First-principles data

Ba3O2(O2) [I4/mmm] by DFT (r2SCAN) -> total magnetic moment per formula unit 0.00 μB
YSnO2F [P4/nmm] by DFT (r2SCAN) -> total spin moment per formula unit 0.00 μB
CaPtZn2 [Cmcm] by DFT (r2SCAN) -> magnetic moment 0.00 μB per formula unit
MgCr5O8 [F-43m] by HSEsol (remark: another spin order may be lower) -> magnetic moment 16.00 μB/formula unit
FeGa2Sn [P-1] by DFT (r2SCAN) (remark: the magnetic order is undecided) -> net magnetic moment 2.46 μB per formula unit
Y6Te2S [C2/m] by r2SCAN+rVV10 -> net moment 0.00 μB/formula unit
NaZn4As3 [R-3m] by DFT (r2SCAN) -> net magnetic moment 0.00 μB/formula unit
Zr2NiP2 [P63/mmc] by DFT (r2SCAN) -> magnetic moment per formula unit 0.00 μB
beryllium molybdate [F-43m] by DFT (PBEsol) -> net moment 0.00 μB/formula unit
MnSbO2(OH) [Cc] by r2SCAN+U -> magnetic moment 0.00 μB per formula unit
beryllium tungstate [I41/amd] by DFT (r2SCAN) -> total spin moment 0.00 μB per formula unit
BiW2S4Cl3 [P312] by DFT (r2SCAN) -> magnetic moment per formula unit 0.00 μB